With mBEEF, we obtain for LaCuCoP2 (space group I-4m2) (remark: doubtful: it relaxed to a cell whose proportions differ from the given one's by over 8%) a cell volume (Z = 2) of 161.5 Å³. Calculations on Ba2LaBiO6 (space group R-3) with MACE-MPA-0 (machine-learned potential) yield a cell volume (hexagonal axes) of 527.8 Å³ and a number of atoms in the cell of 30. With GGA-PBEsol, we obtain for dilithium peroxide (space group C2/m) a cell volume (8 atoms) of 70.60 Å³ and a volume per atom of 8.825 Å³. With r²SCAN, we obtain for Si3Ge2Sn (space group P3m1) a cell volume of 139.2 Å³ and a number of atoms in the cell of 6. With PET-OMat-S (machine-learned potential), we obtain for VTl2F4 (space group I4/mmm) a cell volume of 255.3 Å³ and a number of formula units Z of 2. With PET-OMat-S (machine-learned potential), we obtain for YSc2N3 (space group C2/c) a cell volume (24 atoms) of 303.1 Å³. With r²SCAN, we obtain for BaSnPbTe3 (space group C2/m) a cell volume (24 atoms) of 889.6 Å³. With r²SCAN, we obtain for Rb2Pb(SeO4)2 (space group R-3m) a cell volume (hexagonal axes, 39 atoms) of 636.9 Å³. Calculations on In6SbPTe4 (space group C2/m) with GGA-PBEsol yield a cell volume of 652.1 Å³, a number of atoms in the cell of 24 and a volume per atom of 27.17 Å³. With GFN1-xTB (tight binding), we obtain for ordered AlAs0.75P0.25 (space group P-43m) a cell volume of 172.4 Å³ and a number of atoms in the cell of 8. With PET-OMat-S (machine-learned potential), we obtain for monoclinic tungstia (space group P21/c) (remark: doubtful) a cell volume (Z = 8) of 458.9 Å³. With r²SCAN, we obtain for LaAuCu4 (space group F-43m) a cell volume (Z = 4) of 379.4 Å³.